LDA predicts that the (1 0 0) surface plane of LaBi₃ (I4/mmm) (4.7 Å thin film) (remark: doubtful: it includes the strain energy of another functional's geometry) has a surface energy of 0.72 J/m2.